DFT results

| formula | symmetry | theory | result |
|---|---|---|---|
| orthorhombic ordered Ba<sub>0.5</sub>Sr<sub>1.5</sub>CuCoO<sub>6</sub> | Cmm2, orthorhombic | r²SCAN+U | volume of the unit cell 925.6 Å³; number of atoms in the cell 80 |
| trigonal ordered In<sub>0.25</sub>Al<sub>0.75</sub>P<sub>0.75</sub>Sb<sub>0.25</sub> | P3m1, trigonal | DFT (PBEsol) | cell volume (8 atoms) 189.2 Å³ |
| A15 HgZr<sub>3</sub> | - | DFT (r2SCAN) | volume of the conventional unit cell (8 atoms) 174.2 Å³ |
| hexagonal GaCo<sub>3</sub> | P6<sub>3</sub>/mmc, hexagonal | DFT (PBEsol) | volume of the conventional unit cell 87.82 Å³; number of atoms in the cell 8 |
| Tb5MgNi2 | I4/mcm | DFT (r2SCAN) | cell volume V (32 atoms) 806.4 Å³ |
| orthorhombic In<sub>2</sub>Ag<sub>9</sub>Au | Cmmm, orthorhombic | PET-OMAD-S (machine-learned potential) | volume of the unit cell (Z = 2) 416.3 Å³ |
| tetragonal Ga<sub>4</sub>PtRu<sub>2</sub> | I4/mmm, tetragonal | DFT (PBEsol) | volume of the unit cell (14 atoms) 211.2 Å³; volume per atom 15.09 Å³ |
| orthorhombic AlSrBaGe | Amm2, orthorhombic | MS-B86bl | unit cell volume (Z = 2) 273.9 Å³ |
| tetragonal CoTaGe | P4/nmm, tetragonal | hybrid DFT (HSE06) | volume of the unit cell (Z = 2) 83.09 Å³; volume per atom 13.85 Å³ |
| orthorhombic IrMn<sub>3</sub>H | Pmm2, orthorhombic | DFT (r2SCAN) | volume of the unit cell 59.20 Å³; number of formula units Z 1 |
| CdInCl3 | Pm-3m | r²SCAN+rVV10 | volume of the conventional unit cell 136.3 Å³; number of formula units Z 1 |
| tetragonal Ru<sub>5</sub>Ta<sub>4</sub> | I4/mmm, tetragonal | PET-OMat-S (machine-learned potential) | unit cell volume (Z = 2) 285.7 Å³ |